Simulation summary

r2SCAN gives Pt3Zn5 (Cmmm) a real part ε1 of the complex permittivity for 633 nm light of -7.9 and an ε2 at 633 nm of 14.